DFT results

Formula & Symmetry & Method & Remark & Result \\
\hline
TiRh$_2$Ga & Fm$\bar{3}$m & r2SCAN-L & - & cell volume (16 atoms) 228.0 Å³; volume per atom 14.25 Å³ \\
GeSeS & C2/m & r2SCAN+rVV10 & - & conventional cell volume (Z = 4) 330.4 Å³ \\
Cd2SnZnO4 & Pm & PBE+D3(BJ) & - & cell volume V (8 atoms) 120.6 Å³ \\
cadmium selenide & Fm$\bar{3}$m & PW91 & - & unit cell volume (Z = 4) 187.7 Å³ \\
In$_3$P$_2$As & I$\bar{4}$m2 & MACE-MPA-0+D3(BJ) (machine-learned potential) & - & unit cell volume (Z = 2) 321.6 Å³; volume per atom 26.80 Å³ \\
ScNbO4 & C2/c & DFT-r2SCAN & - & unit cell volume (24 atoms) 263.3 Å³; volume per atom 10.97 Å³ \\
AuCu$_2$ & C2/m & DFT-PBEsol & - & unit cell volume (12 atoms) 159.5 Å³ \\
MnCoNi$_2$Al$_2$ & P4/mmm & DFT-r2SCAN & - & volume of the conventional unit cell 71.28 Å³; number of formula units Z 1 \\
Ca$_2$OTe & P4/nmm & DFT-r2SCAN & - & unit cell volume 184.6 Å³; number of atoms in the cell 8; volume per atom 23.08 Å³ \\
C$_{16}$H$_{22}$Br$_6$F$_2$As$_2$Sn & P$\bar{1}$ & HSE06+D3(BJ) & - & volume of the unit cell (Z = 1) 660.3 Å³ \\
Ti$_2$IrCo$_5$ & Amm2 & DFT-HSE06 & - & unit-cell volume (16 atoms) 185.8 Å³ \\
SrSnSe$_2$ & R$\bar{3}$m & PET-OMat-S (machine-learned potential) & - & unit-cell volume (hexagonal axes) 360.4 Å³; number of formula units Z 3; volume per atom 30.03 Å³ \\
Pb$_3$SSe$_2$ & P$\bar{3}$m1 & DFT-PBEsol & - & conventional cell volume (6 atoms) 164.8 Å³; volume per atom 27.46 Å³ \\
TaNb$_2$O$_3$ & P4/mmm & DFT-r2SCAN & - & unit cell volume (Z = 1) 74.88 Å³ \\
calomel (mercurous chloride) & - & PET-OMat (a learned potential that was trained on PBE), at its own relaxed structure and not DFT's & - & unit-cell volume 249.8 Å³; number of atoms in the cell 8 \\
TbYGeBr$_2$ & P3m1 & r2SCAN+rVV10 & - & unit cell volume (5 atoms) 144.1 Å³; volume per atom 28.82 Å³ \\
CdZnSe$_2$ & Pmc2$_1$ & PBE+D3 & - & cell volume 202.7 Å³; number of formula units Z 2 \\
La$_5$SiBi$_2$ & Pnma & r2SCAN+rVV10 & - & cell volume 1044 Å³; number of formula units Z 4 \\
CoFe & P$\bar{3}$m1 & DFT-PBEsol & doubtful & volume of the conventional unit cell 40.64 Å³; number of formula units Z 2 \\
Sn$_5$S$_3$Te$_2$ & R$\bar{3}$m & vdW-DF-cx & - & unit cell volume (hexagonal axes) 823.9 Å³; number of formula units Z 3; volume per atom 27.46 Å³ \\
In$_2$GaAlSe$_6$ & R3 & DFT-PBEsol & - & conventional cell volume (hexagonal axes) 693.4 Å³; number of atoms in the cell 30; volume per atom 23.11 Å³ \\
LuFe$_2$CrO$_6$ & P1 & r2SCAN+U & - & volume of the conventional unit cell 632.4 Å³; number of formula units Z 6; volume per atom 10.54 Å³ \\
Ta$_4$W$_4$Mo$_3$ & C2/m & DFT-PBEsol & - & volume of the conventional unit cell (22 atoms) 355.7 Å³ \\
PbLa2S4 & I-42d & DFT-r2SCAN & - & cell volume 685.2 Å³; number of formula units Z 4; volume per atom 24.47 Å³ \\
CsBr2Cl & P2/m & r2SCAN+rVV10 & - & unit-cell volume (Z = 4) 580.8 Å³ \\
zinc-blende cadmium sulfide & F$\bar{4}$3m & revPBE+D3(BJ) & - & unit cell volume (8 atoms) 199.5 Å³; volume per atom 24.93 Å³ \\
Pb$_5$SeTe$_4$ & R$\bar{3}$m & DFT (LDA) & - & volume of the conventional unit cell (hexagonal axes) 930.0 Å³; number of formula units Z 3 \\
barium orthostannate & Fddd & SCAN+rVV10 & - & unit-cell volume (Z = 8) 1114 Å³ \\
Zr$_2$Co$_6$B & Fm$\bar{3}$m & SevenNet-0 (machine-learned potential) & - & volume of the conventional unit cell (36 atoms) 445.3 Å³ \\
PtTi$_{35}$N$_{36}$ & P4/mmm & DFT-r2SCAN & - & volume of the conventional unit cell 686.9 Å³; number of atoms in the cell 72; volume per atom 9.540 Å³ \\
Sc$_4$ZnAuAg$_6$ & I4mm & vdW-DF3-opt1 & - & cell volume (24 atoms) 429.8 Å³ \\
ErPdSb & F-43m & optB86b-vdW & - & volume of the conventional unit cell (Z = 4) 275.8 Å³; volume per atom 22.98 Å³ \\